Computed values

PtAuAl (Cmmm), 1 + 1 superlattice by PBEsol → calculated electronic band gap 0.00 eV
monoclinic Rb3PaNp2Te6 (C2/m, no. 12) by HSE06 → calculated energy gap for one spin direction 2.46 eV